{"compound": "3C-SiC", "space_group": "F-43m", "system": "biaxially strained by -2.4% in the (001) plane", "method": "PBEsol on HSE06 bands+SOC", "spherically averaged electron mobility μn (300 K) [cm2/V·s]": 2466, "electron mobility at room temperature averaged over directions in the strained plane [cm2/V·s]": 2123, "electron mobility perpendicular to the strained plane at room temperature [cm2/V·s]": 3151, "Tr(μh)/3 at room temperature [cm2/V·s]": 271.1, "mean μp within the strained plane at room temperature [cm2/V·s]": 289.6, "300 K hole mobility in the direction normal to the strained plane [cm2/V·s]": 234.1, "observed": "unstrained SiC (3C, F-43m): electron mobility 1000 cm²/(V s) (low field), hole mobility 40 cm²/(V s) (300 K, maximum)"}